First-principles data

K3Pu(PO4)2 (P21/m) by r²SCAN => magnetic moment at the Pu site 4.45 μ_B